DFT results

cubic Br₈CdK₆ in No. 225 by r2SCAN+rVV10 => V_zz(K) 0.98 ×10²¹ V/m², EFG asymmetry (K) 0.63, K quadrupolar coupling magnitude 1.42 MHz, highest zero-field quadrupole resonance frequency of the K nuclei 0.757 MHz, V_zz(Cd) 0.00 ×10²¹ V/m²
KLuMgTe3 in Cmcm by r2SCAN+rVV10 => V_zz(K) -0.166 ×10²¹ V/m², EFG asymmetry (K) 0.29, K quadrupolar coupling magnitude 0.242 MHz, highest zero-field quadrupole resonance frequency of the K nuclei 0.123 MHz, V_zz(Lu) 9.82 ×10²¹ V/m², EFG asymmetry (Lu) 0.05
orthorhombic GaMg₆Pt₅ in No. 71 by DFT (r2SCAN) => V_zz(Ga) 6.34 ×10²¹ V/m², EFG asymmetry (Ga) 0.92, Ga quadrupolar coupling magnitude 26.2 MHz, highest zero-field quadrupole resonance frequency of the Ga nuclei 14.8 MHz
orthorhombic GeIr₆Zn₅ in No. 65 by DFT (r2SCAN) => V_zz(Ge) -1.07 ×10²¹ V/m², EFG asymmetry (Ge) 0.74, Ge quadrupolar coupling magnitude 5.07 MHz, highest zero-field quadrupole resonance frequency of the Ge nuclei 0.807 MHz